Computed values

Compound  Symmetry  Case  Theory  Remark  Result  experimental value
RuFeBa4O8  Cmmm  -  r2SCAN+U  -  bulk/shear modulus ratio 2.09; v_l 5.25 km s⁻¹; speed of sound (transverse waves) 2.84 km s⁻¹; mean sound velocity v_m 3.17 km s⁻¹; Debye temperature (Θ_D) 378 K; κ_L,min 0.98 W/(m K)  -
ordered Ba0.5Sr0.5Sn3  R-3m  -  r2SCAN meta-GGA  -  unscreened plasma energy of the conduction electrons 3.53 eV; smallest principal value of unscreened ħω_p 2.88 eV; lowest plasmon frequency 11.90 eV; plasmonic quality factor −ε_1/ε_2 at 633 nm 0.37; absorptance averaged over the solar spectrum in the opaque limit 32 %; visible light transmission (VLT) through a 10 nm film 19 %  -
In3AsTe3  Cm  holes  HSE06 + spin-orbit coupling  -  maximum power factor per unit relaxation time (PF/τ) at 300 K 6.6 ×10¹⁰ W/(m K² s); maximum power factor per unit relaxation time (PF/τ) at 600 K 16 ×10¹⁰ W/(m K² s); maximum power factor per unit relaxation time (PF/τ) at 900 K 23 ×10¹⁰ W/(m K² s)  -
FeBa2SbS5  Pnma  -  r2SCAN+rVV10  -  electric field gradient V_zz at Ba -2.04 ×10²¹ V/m²; asymmetry parameter of the electric field gradient at Ba 0.82; absolute value of eQV_zz/h at the barium nucleus 11.6 MHz; maximum barium nuclear quadrupole resonance (NQR) frequency 6.44 MHz; electric field gradient V_zz at Fe 3.63 ×10²¹ V/m²; asymmetry parameter of the electric field gradient at Fe 0.84  -
BiSbO3(010) surface  Pnnm  top layer Bi, then O, from the bulk band edges  HSE06 hybrid DFT  -  valence band maximum below the vacuum level 5.4 eV  -
K2PdS2  Immm  -  PET-OMAD-S (machine-learned potential)  -  bulk modulus K 36 GPa  -
In3YO6  R3  -  MACE-MPA-0 (machine-learned potential)  -  highest zone-center phonon frequency of the computed cell 566.4 cm⁻¹; ΔE_mix vs. R-3c In2O3 and R-3c Y2O3 12.20 meV atom⁻¹  -
gadolinium zirconate  C2/m  300 K  r2SCAN meta-GGA  -  lattice thermal conductivity 4.9 W/(m K); lattice contribution to thermal conductivity in the isotopically pure limit 4.9 W/(m K); phonon thermal conductivity for a grain size of 100 nm 3.5 W/(m K); lattice thermal diffusivity 2.5 mm²/s; volumetric heat capacity at constant volume 1.97 MJ/(m³ K); heat-capacity-weighted anharmonic linewidth-to-frequency ratio in percent 3.3  Gd2Zr2O7 (phase not stated): thermal conductivity 1.6 W/(m K)
Pt8Mg2Sb  P4/mmm  -  r2SCAN meta-GGA  -  Fermi-level DOS including spin-orbit effects 0.73 per eV per atom  -
MoCr2O8  Cm  -  r2SCAN+U+rVV10  -  m_h* along b 8.2 m_0; hole effective mass along [001] 47 m_0  -
ordered Ta1.8Nb0.2O5  I-4  -  r2SCAN meta-GGA  -  m_e* in the ab plane 4.0 m_0; electron mass parallel to the c-axis 0.73 m_0  -
Zr2MnRb2Se6  C2/m  -  r2SCAN+rVV10 shifted to the HSE06 gap  -  calculated absorption edge offset above E_g 0.18 eV; threshold energy for direct absorption of 10 per micrometer 2.21 eV; direct contribution to the absorption coefficient at 589 nm 4.3 per μm; ideal solar cell efficiency for a 0.5 μm thick absorber with direct absorption only 21.6 %  -
GaAlCr5Mo  Pmm2  SL with (m, n) = (1, 1)  r2SCAN meta-GGA  -  N(E) within ~0.4 eV of E_F 0.637 states/eV per atom  -
V3Hf2CsO12  R-3c  temperature: 300  r2SCAN+U  -  κ_L along c at 300 K (r2SCAN+U, phonon BTE) 1.02 W/(m K)  -
TiN(001)/N-terminated ε-Fe2N-structured Ta2N(11−21)  -  -  r2SCAN+rVV10  -  work of separation 1.80 J/m²; adhesion work (no more than twice the surface energy of the metal) 1.80 J/m²; contact angle (CA) 89 °; interlayer distance at the interface 1.76 angstrom  -
CrMo5Ti2N8  P3m1  -  AM05  doubtful: it includes the strain energy of another functional's geometry  ΔE_f -1.0 eV/atom  -
TiO2-II  Pbcn  -1.2% uniaxial strain along [010]  Buckingham (force field)  -  strain energy 1.061 meV atom⁻¹; tension-positive uniaxial stress -2.862 GPa  -
Ba2CrS3  Pnma  -  r2SCAN+rVV10  -  second-order elastic constant C11 65.7 GPa; second-order elastic constant C12 43.3 GPa; second-order elastic constant C13 34.1 GPa; second-order elastic constant C22 74.7 GPa; second-order elastic constant C23 23.5 GPa; second-order elastic constant C33 77.2 GPa  -
CoPd3As2  Ibam  -  r2SCAN meta-GGA  -  As 4p PDOS per atom integrated over occupied states 3.5; normalized first moment of the occupied As 4p projected density of states about E_F -5.20 eV  -
α-cristobalite silicon dioxide  -  holes in the valence band  r2SCAN + spin-orbit coupling  -  Seebeck coefficient S at T = 600 K and doping concentration 1e+18 cm⁻³ 764 μV/K; Seebeck coefficient S at T = 600 K and doping concentration 1e+19 cm⁻³ 566 μV/K; Seebeck coefficient S at T = 600 K and doping concentration 1e+20 cm⁻³ 372 μV/K; Seebeck coefficient S at T = 600 K and doping concentration 1e+21 cm⁻³ 206 μV/K  -
CuPt4Ta3  Pmmm  -  PET-MAD-S 1.6 (machine-learned potential)  -  frequency of the lowest Γ-point optical mode (negative values denote imaginary frequencies) 62.29 cm⁻¹  -
SnMgSrBa  F-43m  Mössbauer signal from 119Sn nuclei  r2SCAN meta-GGA  -  Sn isomer shift relative to CaSnO3 or SnO2 2.07 mm/s; Mössbauer quadrupole splitting of tin 0.00 mm/s  -
Rb2SnI2Br4  I4/mmm  -  r2SCAN+rVV10  -  formation energy relative to the convex hull 13 meV atom⁻¹; atomisation energy per atom 2.81 eV/atom; ρ_calc 4.40 g/cc; E_form (SOC) -1.253 eV/atom  -
2H-CuYO2  -  neutral yttrium vacancy defect (VY), Y-rich growth conditions  r2SCAN meta-GGA  -  formation energy before relaxation 13.00 eV; ΔM_tot 3 μB  -
skutterudite Fe4EuSb12  -  Mössbauer signal from 151Eu nuclei  r2SCAN meta-GGA  -  europium isomer shift referenced to EuF3 -11.4 mm/s; e²qQ for Eu 0.00 mm/s  -
In3Pd2Y  Immm  -  r2SCAN meta-GGA  -  In 5p PDOS per atom integrated over occupied states 2.0; normalized first moment of the occupied In 5p projected density of states about E_F -3.03 eV  -
AlAuSe2  C2  -  r2SCAN+rVV10  -  m_h* along b 0.81 m_0; effective mass of holes at 16° to the c-axis 3.9 m_0; hole effective mass at 16 degrees from the direction perpendicular to the bc plane 8.1 m_0  -
cadmium(II) sulfide(10-14) surface  R3m  top layer Cd, then Cd and S, from the bulk band edges  r2SCAN+rVV10  -  valence band maximum below the vacuum level 5.7 eV  CdS (phase not stated): surface ionisation energy 7.26 eV (photothreshold)
HgPb6S6Se  R3m  -  r2SCAN meta-GGA  -  calculated E_gap 1.1 eV  -
V2CeBa3O9  C2  -  r2SCAN+U  -  electron effective mass m_n* (density of states) 12 m_0; conduction band effective density of states N_c at 300 K 9.8e+20 cm^-3; separation between the lowest conduction band and the next one of the same spin 0.00 eV; m_h 15 m_0; hole density-of-states effective mass 12 m_0; VB effective density of states at 300 K 1.1e+21 cm^-3  -
ordered GeS0.125Se0.875  Pm  bromine on the selenium site (BrSe) (site 3 of 5), 1-in-14 replacement  PET-OMAD-S (machine-learned potential)  doubtful: it includes the strain energy of another functional's geometry  ΔE_sub 0.0 eV  -
Al2ZnPt2(10-10) surface  P-3m1  top layer Zn, then PtAl and, on the other side, top layer PtAl, then PtAl  r2SCAN meta-GGA  -  avg. surface energy γ_s 1.43 J/m²; mean tensile surface stress averaged over in-plane directions 0.9 N/m  -